Compound & Space group & System & Method & Remark & Charge-state transition level (−1/0) referenced to the VBM [eV] & Charge-state transition level (−1/0) under the CBM [eV] \\
\hline
NdBi2O4Br & P4/mmm & Pb on Bi's site & r2SCAN with HSE06 band edges & 4f levels left out & 0.67 & 1.47 \\